First-principles data

| Crystal | Space group | Case | Functional | Result |
|---|---|---|---|---|
| B1 Co7 Pt1 | F-43m | double counting: fixed, bands: pbesol, kelvin: 600 | PBEsol+DMFT at 600 K with a fixed double counting | magnetic-ion contribution to the states at the poorer edge of the DMFT gap (0 if there is no gap or a wide band sets it) 0.00 %; site-averaged persistent magnetic moment μ_Co in DMFT 0.73 Bohr magnetons |
| Cr4 Lu1 Sc1 Si4 | C2/m | - | PBEsol+DMFT at 600 K with a fixed double counting | magnetic-ion contribution to the states at the poorer edge of the DMFT gap (0 if there is no gap or a wide band sets it) 0.00 % |
| Ca3Fe2B4C4As2 | C2 | double counting: fixed, bands: pbesol, kelvin: 600 | PBEsol+DMFT at 600 K with a fixed double counting | magnetic-ion contribution to the states at the poorer edge of the DMFT gap (0 if there is no gap or a wide band sets it) 0.00 % |
| Co1 Cr1 La1 Si2 | P4/nmm | double counting: fixed, bands: r2scan, kelvin: 600 | r2SCAN+DMFT at 600 K with a fixed double counting | magnetic-ion contribution to the states at the poorer edge of the DMFT gap (0 if there is no gap or a wide band sets it) 0.00 % |
| Ba1 K3 Mo2 Nb2 O12 | Fdd2 | double counting: following, bands: pbesol, kelvin: 600 | PBEsol+DMFT at 600 K | magnetic-ion contribution to the states at the poorer edge of the DMFT gap (0 if there is no gap or a wide band sets it) 0.00 % |
| Co2 Ga9 Sc3 | Immm | - | r2SCAN+DMFT at 600 K with a fixed double counting | magnetic-ion contribution to the states at the poorer edge of the DMFT gap (0 if there is no gap or a wide band sets it) 0.00 % |
| Hf1 Mn3 Si1 Ti1 | R3m | double counting: fixed, bands: pbesol, kelvin: 600 | PBEsol+DMFT at 600 K with a fixed double counting | magnetic-ion contribution to the states at the poorer edge of the DMFT gap (0 if there is no gap or a wide band sets it) 0.00 % |
| B1 Fe4 Th1 | P6/mmm | double counting: fixed, kelvin: 600 | r2SCAN+DMFT at 600 K with a fixed double counting | magnetic-ion contribution to the states at the poorer edge of the DMFT gap (0 if there is no gap or a wide band sets it) 0.00 % |
| FeSiB | Cmcm | double counting: fixed, bands: r2scan, kelvin: 600 | r2SCAN+DMFT at 600 K with a fixed double counting | magnetic-ion contribution to the states at the poorer edge of the DMFT gap (0 if there is no gap or a wide band sets it) 0.00 % |
| beta-RhBi2 | - | - | r2SCAN+DMFT at 600 K with a fixed double counting | magnetic-ion contribution to the states at the poorer edge of the DMFT gap (0 if there is no gap or a wide band sets it) 0.00 % |
| Fe3CoGa | R-3m | double counting: fixed, bands: pbesol, kelvin: 600 | PBEsol+DMFT at 600 K with a fixed double counting | magnetic-ion contribution to the states at the poorer edge of the DMFT gap (0 if there is no gap or a wide band sets it) 0.00 %; site-averaged persistent magnetic moment μ_Fe in DMFT 1.89 Bohr magnetons |
| O4 Ti1 V2 | Cmmm | double counting: following, bands: pbesol, kelvin: 600 | PBEsol+DMFT at 600 K | magnetic-ion contribution to the states at the poorer edge of the DMFT gap (0 if there is no gap or a wide band sets it) 35 % |
| Li1 Mo2 N4 V1 | Pnnm | double counting: following, bands: r2scan, kelvin: 600 | r2SCAN+DMFT at 600 K | magnetic-ion contribution to the states at the poorer edge of the DMFT gap (0 if there is no gap or a wide band sets it) 0.00 % |
| Pd6 S1 | P-31c | - | PBEsol+DMFT at 600 K with a fixed double counting | magnetic-ion contribution to the states at the poorer edge of the DMFT gap (0 if there is no gap or a wide band sets it) 0.00 % |
| Co1 Ni2 Sc4 | R-3m | double counting: fixed, kelvin: 600 | r2SCAN+DMFT at 600 K with a fixed double counting | magnetic-ion contribution to the states at the poorer edge of the DMFT gap (0 if there is no gap or a wide band sets it) 0.00 % |